Calculated properties

At the r²SCAN level, HfBCl [P-3m1] shows a crystal density of 7.93 g/cm^3, an energy above the convex hull of competing phases of 76 meV per atom, a crystal binding energy relative to isolated atoms of 6.06 eV per atom and a Fermi-level density of states of 0.20 per eV per atom.